Simulation summary

We ran HSE on a random alloy of PbTe₁₋ₓSₓ (x = 0.886) [Fm3̄m, no. 225] and found that its calculated gap bowing is -0.03 eV.